Calculated properties

Task: estimate the DFT-r2SCAN result for recoil-free γ-ray resonance absorption by iridium-193 in Ca2TiIr3Ge4 (space group P-4m2, no. 115).
Answer: mean isomer shift δ with respect to metallic iridium 0.60 mm/s

Task: estimate the DFT-r2SCAN result for the 193Ir Mössbauer spectrum of Ti4Ir5Ga (space group P4/mmm).
Answer: mean isomer shift δ with respect to metallic iridium 0.92 mm/s